Simulation summary

At the r2SCAN with HSE06 band edges level, the N vacancy in monoclinic Ga7BN8 in Cm, #8 (on the 4b lattice site at 0.08, 0.28, 0.53) (remark: further charges may be stable) shows a charge-state transition level (2+/+) referenced to the VBM of 0.28 eV and a charge-state transition level (2+/+) under the CBM of 3.12 eV.